Computed values

compound & space group & method & result \\
\hline
YSc5Se6 & C2/m & r2SCAN & PDOS(EF) of yttrium 4d orbitals per eV per atom of Y 0.74; PDOS(EF) of scandium 3d orbitals per eV per atom of Sc 1.06; PDOS(EF) of selenium 4p orbitals per eV per atom of Se 0.068 \\
Ba3LaTa2O9 & P-3m1 & r2SCAN & PDOS(EF) of barium 5d orbitals per eV per atom of Ba 0.16; PDOS(EF) of lanthanum 5d orbitals per eV per atom of La 0.50; PDOS(EF) of lanthanum 4f orbitals per eV per atom of La 0.049; PDOS(EF) of tantalum 5d orbitals per eV per atom of Ta 1.23; PDOS(EF) of oxygen 2p orbitals per eV per atom of O 0.030 \\